According to DFT-HSE06, a (10-10)-oriented surface of cinnabar (HgS) (P3221) (half a layer of S termination above Hg, from the bulk band edges) has a surface electron affinity χ of 4.23 eV.
According to r2SCAN+rVV10, RbSn2Cl5 (I4/mcm) has a mn* parallel to the (001) plane of 0.38 m_0.